Calculated properties

Rb$_3$LiHg$_2$F$_9$ (space group #164)
functional: r²SCAN
Hg spin moment magnitude (with SOC): 0.17 μB
net μ$_{spin}$ (SOC): 0.97 μB per formula unit

Y$_2$WCrSi$_2$C (space group #8)
functional: r²SCAN
Cr spin moment magnitude (with SOC): 0.98 μB
net μ$_{spin}$ (SOC): 0.72 μB per formula unit